{"formula": "Ga5La3O14Ta", "sg": "P321, No. 150", "case": "(10-11) surface plane, outermost layer Ga, subsurface 2 O", "xc": "r²SCAN", "E_vac − EF [eV]": 3.52}
{"formula": "NbPt2Zn", "sg": "P4/mmm, No. 123", "case": "(100) surface plane, outermost layer a half layer of Pt, subsurface NbZn", "xc": "r²SCAN", "E_vac − EF [eV]": 4.75}